{"formula": "Pt (100) on Nb4N5 (001)", "xc": "r2SCAN+rVV10", "ideal work of separation (W_sep) [J/m^2]": 2.88, "smallest cross-interface atomic separation [Å]": 2.05, "work function difference (Pt minus Nb4N5) [eV]": 2.75}
{"formula": "ZrS3 (001) on Si2N2O (110)", "xc": "r2SCAN+rVV10", "ideal work of separation (W_sep) [J/m^2]": 0.34, "smallest cross-interface atomic separation [Å]": 2.52, "interface dipole (ID) [eV]": -1.34}
{"formula": "TiN (100) on K2PdCl6 (100)", "xc": "r2SCAN+rVV10", "remark": "this method failed a lab check: work of separation", "ideal work of separation (W_sep) [J/m^2]": 0.538}
{"formula": "TiN (001) on a Ta-terminated Ta2B (001) substrate", "xc": "r2SCAN+rVV10", "separation work [J/m^2]": 3.69, "contact angle θ [deg]": 0, "interfacial spacing d [Å]": 2.26}
{"formula": "TlSbTe2 (0001) on BaF2 (111)", "xc": "r2SCAN+rVV10", "ideal work of separation (W_sep) [J/m^2]": 0.250, "smallest cross-interface atomic separation [Å]": 3.19, "interface dipole (ID) [eV]": 0.188}
{"formula": "CaZn2As2 (0001) on cubic HfO2 (111)", "xc": "r2SCAN+rVV10", "ideal work of separation (W_sep) [J/m^2]": 0.543, "smallest cross-interface atomic separation [Å]": 2.04, "interface dipole (ID) [eV]": 0.832}
{"formula": "Ag (110) on hexagonal MoTe2 (0001), lattice match 2", "xc": "r2SCAN+rVV10", "remark": "this method failed a lab check: work of separation", "ideal work of separation (W_sep) [J/m^2]": 0.834}
{"formula": "BaHCl (001) on TiO2 (100) [P4_2/mnm]", "xc": "r2SCAN+rVV10", "ideal work of separation (W_sep) [J/m^2]": 0.670, "smallest cross-interface atomic separation [Å]": 2.68, "interface dipole (ID) [eV]": -0.899}